First-principles data

[DFT-PBEsol] trigonal AlBNP (P3m1): atomic volume = 11.5 Å³/atom